DFT results

## Ca<sub>3</sub>Zn (space group Pm-3m, No. 221)
PET-OMat-S (machine-learned potential) results
volume of the conventional unit cell: 130.4 Å³
number of atoms in the cell: 4
volume per atom: 32.59 Å³

## Cd<sub>4</sub>SSe<sub>2</sub>Te (space group R3m, No. 160)
DFT (PBEsol) results
volume of the conventional unit cell (hexagonal axes): 545.8 Å³
number of atoms in the cell: 24
volume per atom: 22.74 Å³

## Fe2PbSi (space group P4/mmm)
DFT (PBEsol) results
volume of the conventional unit cell: 59.13 Å³
number of formula units Z: 1
volume per atom: 14.78 Å³

## VO (space group C2/m, No. 12)
r2SCAN+U results
volume of the conventional unit cell: 120.1 Å³
number of formula units Z: 6

## NaInTe<sub>2</sub> (space group Ibam, No. 72)
hybrid DFT (HSE06) results
volume of the conventional unit cell (16 atoms): 513.8 Å³
volume per atom: 32.11 Å³

## Ag<sub>2</sub>ScSbO<sub>5</sub> (space group C2, No. 5)
r2SCAN+rVV10 results
volume of the conventional unit cell: 486.4 Å³
number of formula units Z: 4
volume per atom: 13.51 Å³

## Ba<sub>2</sub>TeO (space group P4/mmm, No. 123)
OFR2 results
volume of the conventional unit cell: 134.5 Å³
number of atoms in the cell: 4

## BaAg4La (space group F-43m)
DFT (r2SCAN) results
volume of the conventional unit cell (24 atoms): 588.4 Å³

## FePt<sub>2</sub>Au<sub>3</sub> (space group Cm, No. 8)
EAM (force field) results
volume of the conventional unit cell: 182.4 Å³
number of atoms in the cell: 12

## Cu<sub>3</sub>PS<sub>4</sub> (space group P6<sub>3</sub>mc, No. 186)
r2SCAN+rVV10 results
volume of the conventional unit cell (16 atoms): 270.9 Å³

## SrCa<sub>2</sub>Sb<sub>2</sub> (space group P-3m1, No. 164)
DFT (r2SCAN) results
volume of the conventional unit cell (Z = 1): 182.5 Å³

## In (space group R-3m, No. 166)
MACE-MPA-0 (machine-learned potential) results
volume of the conventional unit cell (hexagonal axes): 246.1 Å³
number of atoms in the cell: 9
volume per atom: 27.34 Å³

## CsSrBr<sub>3</sub> (space group Cm, No. 8)
LAK results
volume of the conventional unit cell (10 atoms): 425.1 Å³

## Sc<sub>2</sub>NbB<sub>6</sub> (space group P6/mmm, No. 191)
DFT (r2SCAN) results
volume of the conventional unit cell: 86.81 Å³
number of formula units Z: 1

## antifluorite Na<sub>2</sub>S
r2SCAN+D3 results
volume of the conventional unit cell: 268.6 Å³
number of atoms in the cell: 12

## monoclinic Nd<sub>2</sub>Ti<sub>2</sub>O<sub>7</sub> (space group P2<sub>1</sub>, No. 4)
r2SCAN+D4 results
volume of the conventional unit cell: 541.6 Å³
number of atoms in the cell: 44